According to HSE06, intermetallic NbAl [No. 63] has a softest optical mode frequency at q = 0 (negative if unstable) of 121.2 cm⁻¹. According to HSE06, intermetallic ZrCuAg2 [No. 139] has a softest optical mode frequency at q = 0 (negative if unstable) of 110.9 cm⁻¹.